DFT results

r²SCAN predicts that HoNaS2 [R-3m] (600 K) has a median speed (heat carriers along the best direction) of 1.7 km/s and a median lifetime (heat carriers along the best direction) of 3.8 ps.
r²SCAN gives Nb4SrO6 [P4/mmm] (300 K) a median speed (heat carriers along the best direction) of 2.3 km/s and a median lifetime (heat carriers along the best direction) of 3.2 ps.
r2SCAN+rVV10 predicts that HfSe3 [P21/m] (600 K) has a median speed (heat carriers along the worst direction) of 1.3 km/s and a median lifetime (heat carriers along the worst direction) of 31 ps.
r2SCAN+rVV10 gives Al2Te2Se [Imm2] (600 K) a median speed (heat carriers along the best direction) of 1.5 km/s and a median lifetime (heat carriers along the best direction) of 11 ps.